| crystal | symmetry | case | method | remark | result |
|---|---|---|---|---|---|
| monoclinic B18 Hg2 Mg10 O39 | Cm, #8 | - | DFT (r2SCAN) | - | energy of formation -2.6 eV per atom |
| ZnAl2GeN4 | I-42m | - | derived from AMSET without the carriers' screening of phonons (r2SCAN's bands fitted to HSE06's, with spin-orbit coupling), and from the phonons' Boltzmann equation (r2SCAN) | - | peak figure of merit with electrons at 300 K for the calculated lattice 0.002 |
| monoclinic Rb₂C₆O₄Br₂·2H₂O | P2₁/c, #14 | holes | r2SCAN + SOC | The undoped crystal's own electrons and holes change the coefficient by 10 μV/K or more up to 10¹⁸ per cm³ at 900 K, and the second set's often at heavier doping and lower temperature too. Those values hang on the gap, and on giving electrons and holes the same relaxation time. r2SCAN usually makes a gap too narrow. HSE06 gives these bands a gap of 2.29 eV | Seebeck coefficient at 300 K (doping 1e+18 per cm³) 742 μV/K; Seebeck coefficient at 300 K (doping 1e+19 per cm³) 544 μV/K; Seebeck coefficient at 300 K (doping 1e+20 per cm³) 345 μV/K; Seebeck coefficient at 300 K (doping 1e+21 per cm³) 143 μV/K |
| rhombohedral cesium lithium scandium bromide (Cs₂LiScBr₆) | R-3m, #166 | - | r2SCAN+rVV10 | - | energy above hull 0.0 meV/atom; cohesive energy 3.65 eV/atom; density 4.21 g/cm³ |